| Formula | Symmetry | Method | Remark | Result |
|---|---|---|---|---|
| BaCuOsO6 | C2 | r2SCAN | - | unit-cell volume (Z = 2) 267.3 Å³ |
| Sr3Nd2UAs6 | C2/m, No. 12 | r2SCAN+rVV10 | - | unit-cell volume (24 atoms) 675.8 Å³ |
| RbSrF3 (rubidium strontium fluoride) | Pm-3m, No. 221 | r2SCAN | - | unit cell volume 105.5 Å³; number of formula units Z 1 |
| CdPb3Se3Te | R3m, No. 160 | revTPSS | doubtful: it relaxed to a cell whose proportions differ from the given one's by over 8% | unit cell volume (hexagonal axes, Z = 3) 734.4 Å³; volume per atom 30.60 Å³ |